Computed values

formula	space group	system	theory	result
Mg(NO3)2·2H2O	P21/c	(001) surface, ending in O over half a plane of O and N	r2SCAN+rVV10	position of filled surface states above the valence band edge 0.61 eV; tensile surface stress τ averaged over in-plane directions 0.1 N/m
olivine-type magnesium thioaluminate	-	(1 0 0) face, Mg termination above 2 S	DFT (r2SCAN)	position of filled surface states above the valence band edge 0.27 eV; tensile surface stress τ averaged over in-plane directions -1.8 N/m
CrVO4-type indium(III) phosphate	Cmcm, No. 63	(1 1 2) face, O termination above O and O	DFT (r2SCAN)	position of filled surface states above the valence band edge 0.17 eV; tensile surface stress τ averaged over in-plane directions 0.3 N/m
La3CuSiS7	P63, No. 173	(11-20) face, half a plane of Cu2Si2S2 termination above 2 S	DFT (r2SCAN)	position of filled surface states above the valence band edge 0.16 eV; tensile surface stress τ averaged over in-plane directions 0.7 N/m
ScCrN2	R-3m, No. 166	(11-26) face, N termination above ScCr	DFT (r2SCAN)	position of filled surface states above the valence band edge 0.30 eV; unoccupied surface-state position below the conduction band edge 0.21 eV; tensile surface stress τ averaged over in-plane directions 0.5 N/m
CaNb2O(P4O13)(P2O7)	C2/m	(110) surface, ending in 2 O (out of 3 O) over O (out of 3 O) and 2 P	DFT (r2SCAN)	position of filled surface states above the valence band edge 1.32 eV; tensile surface stress τ averaged over in-plane directions 1.2 N/m
beryllium diphosphide (BeP2)	C2/c, No. 15	(0 0 1) face, BeP termination above 2 P	DFT (r2SCAN)	position of filled surface states above the valence band edge 0.41 eV; tensile surface stress τ averaged over in-plane directions 0.9 N/m
Ba2YInS5	Cmc21, No. 36	(0 1 0) face, S termination above InS	r2SCAN+rVV10	position of filled surface states above the valence band edge 0.68 eV; tensile surface stress τ averaged over in-plane directions 0.5 N/m
CsGaTe2	C2/c	(11-1) surface, ending in Cs over Te and Cs2Te2	r2SCAN+rVV10	position of filled surface states above the valence band edge 0.82 eV; unoccupied surface-state position below the conduction band edge 0.58 eV; tensile surface stress τ averaged over in-plane directions 0.0 N/m
Y(SO4)(OH)	P21/c	(100) surface, ending in OH over O and O	DFT (r2SCAN)	position of filled surface states above the valence band edge 0.75 eV; unoccupied surface-state position below the conduction band edge 0.18 eV; tensile surface stress τ averaged over in-plane directions 0.7 N/m
β-bismuth trioxide	-	(1 0 1) face, Bi termination above O	DFT (r2SCAN)	position of filled surface states above the valence band edge 0.15 eV; tensile surface stress τ averaged over in-plane directions -0.3 N/m
CdI2-type cobalt dibromide	-	(10-11) face, Br termination above Co	r2SCAN+U+rVV10	position of filled surface states above the valence band edge 0.31 eV; tensile surface stress τ averaged over in-plane directions 0.5 N/m
Ba2Ge2Te5	Pna21	(010) surface, ending in Te over GeTe, Te and Te	r2SCAN+rVV10	position of filled surface states above the valence band edge 0.23 eV; tensile surface stress τ averaged over in-plane directions 0.1 N/m